Computed values

According to r2SCAN, tetragonal MnAu₄Zn₃ in I4/mmm has a Fermi-level density of states g(E_F) in the presence of SOC of 0.27 per eV per atom. According to r2SCAN, rhombohedral BiScS₃ in R3c has a single-crystal elastic constant C11 of 100 GPa, a single-crystal elastic constant C12 of 54.3 GPa, a single-crystal elastic constant C13 of 44.5 GPa, a single-crystal elastic constant C33 of 84.0 GPa, a single-crystal elastic constant C44 of 31.6 GPa and a single-crystal elastic constant C14 of -1.4 GPa. According to r2SCAN+rVV10, ZnAlSbTe in R3m (at 300 K) has a cubic anharmonic force as a percentage of the harmonic force at classical thermal displacements of 19, a percentage of the inverse lifetime of heat-carrying phonons due to four-phonon collisions of 16 and a 100 × κ_C/(κ_P + κ_C) of 0.00. At the SCAN+rVV10 level, the (100) surface plane of tetragonal SrHg₂In₂ in I4/mmm (9.1-Å-thick slab) (remark: doubtful: it includes the strain energy of another functional's geometry) shows a specific surface energy of 0.79 J/m^2. According to r2SCAN with spin–orbit coupling, holes in GaAlSb2 in I-42d (remark: The undoped crystal's own electrons and holes change the coefficient by 10 μV/K or more up to 10¹⁸ per cm³ at 900 K, and the second set's often at heavier doping and lower temperature too. Those values hang on the gap, and on giving electrons and holes the same relaxation time. r2SCAN usually makes a gap too narrow. HSE06 gives these bands a gap of 1.23 eV) has an absolute Seebeck coefficient S(T = 600 K) at doping level N = 1e+18 cm⁻³ of 507 μV/K, an absolute Seebeck coefficient S(T = 600 K) at doping level N = 1e+19 cm⁻³ of 312 μV/K, an absolute Seebeck coefficient S(T = 600 K) at doping level N = 1e+20 cm⁻³ of 142 μV/K and an absolute Seebeck coefficient S(T = 600 K) at doping level N = 1e+21 cm⁻³ of 54 μV/K. According to r2SCAN+rVV10 with HSE06 band edges, Fd-3m C(110) on I-42m Cu2ZnSiTe4(110) has a valence-band offset (C minus Cu₂ZnSiTe₄) of -0.99 eV and a conduction-band offset (C minus Cu₂ZnSiTe₄) of 3.44 eV. According to r2SCAN with HSE06 band edges, V_Se in monoclinic Cu₂HgSnSeS₃ in Cm (at the defect's most favorable μ limit) has a formation energy at the VBM for charge state 0 of 0.75 eV, a formation energy at the VBM for charge state -1 of 2.29 eV and a formation energy at the VBM for charge state -2 of 2.55 eV. According to r2SCAN+rVV10, Mo_Fe in cubic ScMnFe₄ in F4̄3m (dopant: Mo, 3.12%) (remark: doubtful) has an electronic density of states near the Fermi level (within about 0.4 eV) of 1.019 states/eV per atom, a spin polarization near the Fermi level of -52.64 %, a total spin magnetic moment of the cell of 96.51 μB and a maximum local spin moment of 3.812 μB. According to rVV10, HfSn2Se6 in R-3 (+2.4% uniaxial strain along [11-20]) has a min. optical phonon freq. at Γ (imag. as negative) of 21.14 cm⁻¹. According to r2SCAN, LaMoN3 in Pm has a splitting of the top two valence bands of 0.27 eV. At the PBEsol level, Ag2MgSnCl6 in R3 shows a volume of 23.8 Å3/atom. According to r2SCAN+U+rVV10, trigonal Rb₃Ag₂NiCl₈ in P3̄m1 has a spin polarization of the current of 100 %. At the HSE06 with spin–orbit coupling level, mobile electrons in triclinic Rb₂UO₂Cl₄·2H₂O in P1̄ (remark: The electrons are so heavy that they may hop rather than move in bands, which the calculation assumes) shows an absolute Seebeck coefficient S(T = 900 K) at doping level N = 1e+18 cm⁻³ of -770 μV/K, an absolute Seebeck coefficient S(T = 900 K) at doping level N = 1e+19 cm⁻³ of -571 μV/K, an absolute Seebeck coefficient S(T = 900 K) at doping level N = 1e+20 cm⁻³ of -372 μV/K and an absolute Seebeck coefficient S(T = 900 K) at doping level N = 1e+21 cm⁻³ of -164 μV/K. At the r2SCAN level, tetragonal PbZrO₄ in I4₁md shows an average Pb vibrational frequency ω_av of 135 cm⁻¹, an average Zr vibrational frequency ω_av of 200 cm⁻¹ and an average O vibrational frequency ω_av of 395 cm⁻¹. At the r2SCAN+rVV10 level, cubic BaSr₂O in Fd3̄m shows an avg. Bader vol. (Ba) of 74.9 Å^3, an avg. Bader vol. (Sr) of 36.9 Å^3 and an avg. Bader vol. (O) of 22.5 Å^3. According to r2SCAN, orthorhombic ScNiRhIr in Pmmm has a Fermi-level density of states g(E_F) in the presence of SOC of 0.90 per eV per atom and a cohesive energy E_c including the spin-orbit interaction of 5.61 eV atom⁻¹. At the r2SCAN level, rhombohedral La₆TcO₁₂ in R3̄ shows a magnetic moment of 0.05 μB per atom. At the r2SCAN with HSE06 band edges level, N_O in rhombohedral BiSc(BO₃)₂ in R3̄ (at the defect's most favorable μ limit) shows a formation energy at the VBM for charge state +3 of 2.50 eV, a formation energy at the VBM for charge state +2 of 2.23 eV, a formation energy at the VBM for charge state +1 of 2.85 eV, a formation energy at the VBM for charge state 0 of 3.54 eV and a formation energy at the VBM for charge state -1 of 5.12 eV. According to r2SCAN+rVV10, monoclinic Cs₃YTh₂Se₆ in C2/m has a density of states at the Fermi level of 0.51 per eV per atom. According to HSE06, monoclinic InBrF₂ in Cc has a calculated E_gap of 3.00 eV. At the r2SCAN+rVV10 level, LiGa3As2Se2 in P-4m2 shows a shear modulus G of 29 GPa and a tensile modulus of 74 GPa. According to SevenNet-0 (machine-learned potential), tetragonal W₅Rh in P4/mmm has an isotropic shear modulus μ (Hill approximation) of 41.48 GPa, a Hill-averaged Young's modulus of 119.5 GPa, a stiffness matrix element C11 of 392.6 GPa, a stiffness matrix element C12 of 337.8 GPa, a stiffness matrix element C13 of 309.5 GPa and a stiffness matrix element C33 of 359.8 GPa. At the r2SCAN level, the (102̄) surface plane of monoclinic dilead trioxide in P2₁/c shows a specific surface energy of 0.48 J/m^2. According to HSE06, monoclinic sodium ditellurite in C2/c has a ΔE_f of -1.32 eV atom⁻¹.